{"compound": "strontium orthoborate", "space_group": "R-3c", "system": "neutral B vacancy", "method": "DFT (r2SCAN)", "M_tot(with vacancy) − M_tot(pristine) [μB]": 1}
{"compound": "Na3AgO2", "space_group": "Ibam", "system": "neutral Ag vacancy", "method": "DFT (r2SCAN)", "M_tot(with vacancy) − M_tot(pristine) [μB]": 0.00}